First-principles data

| compound | symmetry | method | result |
|---|---|---|---|
| SrIrV2O8 | P-3m1, no. 164 | r²SCAN | 4d-projected local density of states at the Fermi level per eV per strontium atom 0.021; 5d-projected local density of states at the Fermi level per eV per iridium atom 2.01; 3d-projected local density of states at the Fermi level per eV per vanadium atom 0.13; 2p-projected local density of states at the Fermi level per eV per oxygen atom 0.18 |
| La2Zn3Al5 | P-4m2, no. 115 | r²SCAN | 5d-projected local density of states at the Fermi level per eV per lanthanum atom 0.38; 4f-projected local density of states at the Fermi level per eV per lanthanum atom 0.073; 3d-projected local density of states at the Fermi level per eV per zinc atom 0.006; 3p-projected local density of states at the Fermi level per eV per aluminum atom 0.16 |
| Sr3AgIn3 | C2/m, no. 12 | r²SCAN | 4d-projected local density of states at the Fermi level per eV per strontium atom 0.50; 4d-projected local density of states at the Fermi level per eV per silver atom 0.064; 5s-projected local density of states at the Fermi level per eV per indium atom 0.035; 5p-projected local density of states at the Fermi level per eV per indium atom 0.81 |
| Ta2VMn | P4/mmm, no. 123 | r²SCAN | 5d-projected local density of states at the Fermi level per eV per tantalum atom 0.44; 3d-projected local density of states at the Fermi level per eV per vanadium atom 1.00; 3d-projected local density of states at the Fermi level per eV per manganese atom 0.43 |
| PdAu6In | Amm2, no. 38 | r²SCAN | 4d-projected local density of states at the Fermi level per eV per palladium atom 0.37; 5d-projected local density of states at the Fermi level per eV per gold atom 0.10; 5s-projected local density of states at the Fermi level per eV per indium atom 0.10; 5p-projected local density of states at the Fermi level per eV per indium atom 0.51 |
| Zr4N3S | P6_3/mmc, no. 194 | r²SCAN | 4d-projected local density of states at the Fermi level per eV per zirconium atom 0.51; 2p-projected local density of states at the Fermi level per eV per nitrogen atom 0.087; 3p-projected local density of states at the Fermi level per eV per sulfur atom 0.083 |
| Y10Sn3Te3 | P-62m, no. 189 | r²SCAN | 4d-projected local density of states at the Fermi level per eV per yttrium atom 0.74; 5s-projected local density of states at the Fermi level per eV per tin atom 0.005; 5p-projected local density of states at the Fermi level per eV per tin atom 0.093; 5s-projected local density of states at the Fermi level per eV per tellurium atom 0.010; 5p-projected local density of states at the Fermi level per eV per tellurium atom 0.057 |
| Mo12PtGe3 | Pmmm, no. 47 | r²SCAN | 4d-projected local density of states at the Fermi level per eV per molybdenum atom 0.51; 5d-projected local density of states at the Fermi level per eV per platinum atom 0.37; 4s-projected local density of states at the Fermi level per eV per germanium atom 0.008; 4p-projected local density of states at the Fermi level per eV per germanium atom 0.10 |
| MnIO2 | R-3m, no. 166 | r²SCAN+U | 3d-projected local density of states at the Fermi level per eV per manganese atom 0.21; 5p-projected local density of states at the Fermi level per eV per iodine atom 0.44; 2p-projected local density of states at the Fermi level per eV per oxygen atom 0.19 |
| Sr2Pt4Ga3P | P-4m2, no. 115 | r²SCAN | 4d-projected local density of states at the Fermi level per eV per strontium atom 0.34; 5d-projected local density of states at the Fermi level per eV per platinum atom 0.29; 4s-projected local density of states at the Fermi level per eV per gallium atom 0.081; 4p-projected local density of states at the Fermi level per eV per gallium atom 0.43; 3p-projected local density of states at the Fermi level per eV per phosphorus atom 0.24 |
| TiNbAs2 | P-3m1, no. 164 | r²SCAN | 3d-projected local density of states at the Fermi level per eV per titanium atom 0.79; 4d-projected local density of states at the Fermi level per eV per niobium atom 0.86; 4s-projected local density of states at the Fermi level per eV per arsenic atom 0.004; 4p-projected local density of states at the Fermi level per eV per arsenic atom 0.063 |
| CaLaPd4Ge2 | P-6m2, no. 187 | r²SCAN | 3d-projected local density of states at the Fermi level per eV per calcium atom 0.24; 5d-projected local density of states at the Fermi level per eV per lanthanum atom 0.75; 4f-projected local density of states at the Fermi level per eV per lanthanum atom 0.087; 4d-projected local density of states at the Fermi level per eV per palladium atom 0.28; 4s-projected local density of states at the Fermi level per eV per germanium atom 0.037; 4p-projected local density of states at the Fermi level per eV per germanium atom 0.74 |
| LiGdPt4 | F-43m, no. 216 | r²SCAN | 5d-projected local density of states at the Fermi level per eV per gadolinium atom 0.75; 4f-projected local density of states at the Fermi level per eV per gadolinium atom 0.034; 5d-projected local density of states at the Fermi level per eV per platinum atom 0.62 |
| Hf2Zn3Ga3 | Pmmm, no. 47 | r²SCAN | 5d-projected local density of states at the Fermi level per eV per hafnium atom 0.57; 3d-projected local density of states at the Fermi level per eV per zinc atom 0.011; 4s-projected local density of states at the Fermi level per eV per gallium atom 0.012; 4p-projected local density of states at the Fermi level per eV per gallium atom 0.14 |
| HgAsP | P-1, no. 2 | r²SCAN+rVV10 | 5d-projected local density of states at the Fermi level per eV per mercury atom 0.008; 4s-projected local density of states at the Fermi level per eV per arsenic atom 0.028; 4p-projected local density of states at the Fermi level per eV per arsenic atom 0.24; 3p-projected local density of states at the Fermi level per eV per phosphorus atom 0.22 |
| La2Pt4AlSn3 | P-4m2, no. 115 | r²SCAN | 5d-projected local density of states at the Fermi level per eV per lanthanum atom 0.81; 4f-projected local density of states at the Fermi level per eV per lanthanum atom 0.087; 5d-projected local density of states at the Fermi level per eV per platinum atom 0.30; 3p-projected local density of states at the Fermi level per eV per aluminum atom 0.49; 5s-projected local density of states at the Fermi level per eV per tin atom 0.029; 5p-projected local density of states at the Fermi level per eV per tin atom 0.41 |
| ZrCu8In3 | R3m, no. 160 | r²SCAN | 4d-projected local density of states at the Fermi level per eV per zirconium atom 0.92; 3d-projected local density of states at the Fermi level per eV per copper atom 0.075; 5s-projected local density of states at the Fermi level per eV per indium atom 0.077; 5p-projected local density of states at the Fermi level per eV per indium atom 0.26 |
| InSn4Te5 | Immm, no. 71 | r²SCAN+rVV10 | 5s-projected local density of states at the Fermi level per eV per indium atom 0.53; 5p-projected local density of states at the Fermi level per eV per indium atom 0.11; 5s-projected local density of states at the Fermi level per eV per tin atom 0.046; 5p-projected local density of states at the Fermi level per eV per tin atom 0.13; 5s-projected local density of states at the Fermi level per eV per tellurium atom 0.018; 5p-projected local density of states at the Fermi level per eV per tellurium atom 0.20 |
| La5YMg4 | P4/mmm | r²SCAN | 5d-projected local density of states at the Fermi level per eV per lanthanum atom 1.17; 4f-projected local density of states at the Fermi level per eV per lanthanum atom 0.11; 4d-projected local density of states at the Fermi level per eV per yttrium atom 0.78 |
| FrV5Te8 | C2/m | r²SCAN+rVV10 | 3d-projected local density of states at the Fermi level per eV per vanadium atom 0.89; 5s-projected local density of states at the Fermi level per eV per tellurium atom 0.006; 5p-projected local density of states at the Fermi level per eV per tellurium atom 0.16 |
| Zr2IrGa | P21/m | r²SCAN | 4d-projected local density of states at the Fermi level per eV per zirconium atom 0.70; 5d-projected local density of states at the Fermi level per eV per iridium atom 0.26; 4s-projected local density of states at the Fermi level per eV per gallium atom 0.019; 4p-projected local density of states at the Fermi level per eV per gallium atom 0.26 |
| ZrTiCSe | P-6m2, no. 187 | r²SCAN | 4d-projected local density of states at the Fermi level per eV per zirconium atom 0.30; 3d-projected local density of states at the Fermi level per eV per titanium atom 0.54; 2p-projected local density of states at the Fermi level per eV per carbon atom 0.026; 4p-projected local density of states at the Fermi level per eV per selenium atom 0.027 |
| BaAg3Au | I4mm, no. 107 | r²SCAN | 5d-projected local density of states at the Fermi level per eV per barium atom 0.48; 4d-projected local density of states at the Fermi level per eV per silver atom 0.031; 5d-projected local density of states at the Fermi level per eV per gold atom 0.049 |
| Y2RhPd | P4/mmm | r²SCAN | 4d-projected local density of states at the Fermi level per eV per yttrium atom 0.47; 4d-projected local density of states at the Fermi level per eV per rhodium atom 0.36; 4d-projected local density of states at the Fermi level per eV per palladium atom 0.17 |
| TaMnNiPt | Pmmm, no. 47 | r²SCAN | 5d-projected local density of states at the Fermi level per eV per tantalum atom 0.32; 3d-projected local density of states at the Fermi level per eV per manganese atom 0.32; 3d-projected local density of states at the Fermi level per eV per nickel atom 0.27; 5d-projected local density of states at the Fermi level per eV per platinum atom 0.13 |
| Sc6FeCo5 | Immm, no. 71 | r²SCAN | 3d-projected local density of states at the Fermi level per eV per scandium atom 0.25; 3d-projected local density of states at the Fermi level per eV per iron atom 0.31; 3d-projected local density of states at the Fermi level per eV per cobalt atom 0.13 |
| YSc3Ni2 | Pmc2_1, no. 26 | r²SCAN | 4d-projected local density of states at the Fermi level per eV per yttrium atom 0.94; 3d-projected local density of states at the Fermi level per eV per scandium atom 0.92; 3d-projected local density of states at the Fermi level per eV per nickel atom 0.29 |
| Ac2Ir5B4 | Fmmm, no. 69 | r²SCAN | 6d-projected local density of states at the Fermi level per eV per actinium atom 0.35; 5f-projected local density of states at the Fermi level per eV per actinium atom 0.080; 5d-projected local density of states at the Fermi level per eV per iridium atom 0.19; 2p-projected local density of states at the Fermi level per eV per boron atom 0.099 |
| La2Ni4GaGe3 | P-4m2, no. 115 | r²SCAN | 5d-projected local density of states at the Fermi level per eV per lanthanum atom 0.79; 4f-projected local density of states at the Fermi level per eV per lanthanum atom 0.083; 3d-projected local density of states at the Fermi level per eV per nickel atom 0.71; 4s-projected local density of states at the Fermi level per eV per gallium atom 0.035; 4p-projected local density of states at the Fermi level per eV per gallium atom 0.51; 4s-projected local density of states at the Fermi level per eV per germanium atom 0.031 |
| MgRhPdZn | F-43m, no. 216 | r²SCAN | 4d-projected local density of states at the Fermi level per eV per rhodium atom 0.52; 4d-projected local density of states at the Fermi level per eV per palladium atom 0.17; 3d-projected local density of states at the Fermi level per eV per zinc atom 0.009 |
| Zr2CP | R-3m | r²SCAN | 4d-projected local density of states at the Fermi level per eV per zirconium atom 0.47; 2p-projected local density of states at the Fermi level per eV per carbon atom 0.12; 3p-projected local density of states at the Fermi level per eV per phosphorus atom 0.18 |
| Sr2CuTiS5 | Cmc2_1, no. 36 | r²SCAN | 4d-projected local density of states at the Fermi level per eV per strontium atom 0.046; 3d-projected local density of states at the Fermi level per eV per copper atom 0.86; 3d-projected local density of states at the Fermi level per eV per titanium atom 0.23; 3p-projected local density of states at the Fermi level per eV per sulfur atom 0.47 |